Calculated properties

Within the learned potential PET-MAD, at its own relaxed structure and not DFT's, Zr11Ga5 in Amm2 is found to have a MLIP-relaxed volume of 20.86 Å3/atom, a MLIP formation energy (MLIP-relaxed structures) of -0.458 eV per atom and a MLIP energy above competing phases (MLIP-relaxed structures) of 70 meV atom⁻¹.

Within r²SCAN+rVV10, SrBiO2Br in Cmcm is found to have a heat of formation of -2.19 eV per atom.